According to DFT-r2SCAN, kesterite CZTS has a first-step O2 uptake by mass of 1.2 %.